First-principles data

Sr3Pd7Ag2 (space group R-3m); r2SCAN; interband ε2 (0.5 eV): 31; interband ε2 (0.75 eV): 21; interband ε2 (1 eV): 25; interband ε2 (1.25 eV): 37; interband ε2 (1.5 eV): 29; interband ε2 (2 eV): 21
Dy₂ReC₂ (dysprosium rhenium carbide) (space group Pnma); r2SCAN; interband ε2 (3 eV): 11; interband ε2 (5 eV): 6.8
YMg₂Pd₃ intermetallic (space group P4/mmm); r2SCAN; interband ε2 (0.5 eV): 68; interband ε2 (0.75 eV): 36; interband ε2 (1 eV): 22; interband ε2 (1.25 eV): 14; interband ε2 (1.5 eV): 8.9; interband ε2 (2 eV): 8.6
Hf₂Al₃Si₂ (hafnium aluminum silicide) (space group C2/m); r2SCAN; interband ε2 (0.5 eV): 82; interband ε2 (0.75 eV): 55; interband ε2 (1 eV): 37; interband ε2 (1.25 eV): 31; interband ε2 (1.5 eV): 25; interband ε2 (2 eV): 23
2H-NbTe2 (space group P63/mmc); r2SCAN+rVV10; interband ε2 (3 eV): 8.3; interband ε2 (5 eV): 11
Y₆Bi₃Sb₂Se (space group C2/m); r2SCAN+rVV10; interband ε2 (0.5 eV): 0.69; interband ε2 (0.75 eV): 1.5; interband ε2 (1 eV): 3.9; interband ε2 (1.25 eV): 8.0; interband ε2 (1.5 eV): 8.8; interband ε2 (2 eV): 11
LaPtAl₂Ge (lanthanum platinum aluminum germanide) (space group I4mm); r2SCAN; interband ε2 (3 eV): 15; interband ε2 (5 eV): 8.5
Sr₂RhSn₈ intermetallic (space group P4/mmm); r2SCAN; interband ε2 (0.5 eV): 117; interband ε2 (0.75 eV): 103; interband ε2 (1 eV): 80; interband ε2 (1.25 eV): 59; interband ε2 (1.5 eV): 40; interband ε2 (2 eV): 24